With PET-MAD-S 1.6 (machine-learned potential), we obtain for orthorhombic Ag2RaSiSe4 [No. 23] (remark: doubtful: it relaxed to a cell whose proportions differ from the given one's by over 8%) a cell volume (16 atoms) of 442.4 Å³.
Calculations on Cu3HgZn [C2/c] with DFT-r2SCAN yield a volume of the unit cell (Z = 4) of 275.6 Å³ and a volume per atom of 13.78 Å³.
Calculations on monoclinic GeSi2 [No. 12] with DFT (LDA) yield a conventional cell volume (Z = 4) of 242.9 Å³.
Calculations on orthorhombic VLaBa2O6 [No. 36] with DFT-r2SCAN yield a unit cell volume of 736.0 Å³ and a number of atoms in the cell of 40.